1. Ga2Al5As4Bi3 in R3m, on the lattice of Ga2Al5P4Bi3: hybrid DFT (HSE06) computed bandgap 0.0 eV